DFT results

* YbSnI4 (No. 10): r2SCAN+rVV10 energy above the convex hull 0.0 meV per atom, cohesive energy 3.06 eV per atom, ρ 5.53 g cm⁻³, ΔEf with SOC -1.100 eV per atom
* C17H17NO2S (No. 4): r2SCAN+rVV10 n-type DOS effective mass 5.7 mₑ, conduction-band effective DOS at 300 K 3.4e+20 cm^-3, energy separation to the next conduction band 0.00 eV, hole eff. mass 36 mₑ, hole density-of-states effective mass 15 mₑ, 300 K effective density of valence-band states NV 1.4e+21 cm^-3
* InS (R-3m), sheet, 4 layers: r2SCAN+D3(BJ) cleaving energy 0.3 J/m²
* NbCoSi (No. 129): r2SCAN meta-GGA volume-normalised absorption cross-section of a small spherical particle in water over 400–700 nm 13 μm²/μm³, volume-normalised absorption cross-section of a small spherical particle in water over 700–1350 nm 3.8 μm²/μm³
* cubic Laves phase HfZn2: r2SCAN meta-GGA ε″ (interband, 3 eV) 8.9, ε″ (interband, 5 eV) 9.3
* MgAl2TeSe3 (No. 1): r2SCAN and r2SCAN+rVV10 high-frequency dielectric constant ε∞ 5.34, ε_ion 2.44, RI 2.31, birefringence 0.041, R (below Eg) 0.157, electronic part of the polarisability (αel) 26.6 Å³ per formula unit
* MgZrSb (No. 129), spin-orbit: if heavy: Ziman's formula (on r2SCAN's electron-phonon coupling, with PBEsol's spin-orbit correction) relative increase in electron-phonon resistivity with temperature at 300 K in r²SCAN (spin-orbit correction included, if any) 0.365 % per K
* CoCu3Ni (Cm): DFT (PBEsol) polycrystalline longitudinal elastic wave velocity vl 5.554 km/s, transverse elastic wave velocity in the polycrystal 2.816 km/s, Debye characteristic temperature from elastic data 423.4 K